First-principles data

compound, symmetry, theory, result
CdTi₄C₃, "P6₃/mmc, no. 194", r²SCAN, unit-cell volume (Z = 2) 201.3 Å³
NbNaK₂Se₄, "I4̄2m, no. 121", SevenNet-0 (machine-learned potential), unit cell volume (16 atoms) 497.9 Å³
Ga₂Ag₄Sr, "Cmmm, no. 65", r²SCAN+rVV10, unit cell volume 282.1 Å³; number of atoms in the cell 14
Ni2C, P-62m, MACE-MPA-0 (machine-learned potential), unit-cell volume 77.02 Å³; number of formula units Z 3
In₂CuNaSe₄, "Ama2, no. 40", vdW-DF-C09, cell volume V (Z = 4) 867.5 Å³; volume per atom 27.11 Å³
Ag₃Pt, "R3̄m, no. 166", PBEsol, conventional cell volume (hexagonal axes) 192.5 Å³; number of formula units Z 3
VMg₃₀CaO₃₂, "P4/mmm, no. 123", r²SCAN+U, cell volume V 606.7 Å³; number of atoms in the cell 64
Zn₂Rb₅FrO₅, "Cm, no. 8", r²SCAN, volume of the unit cell 591.0 Å³; number of atoms in the cell 26; volume per atom 22.73 Å³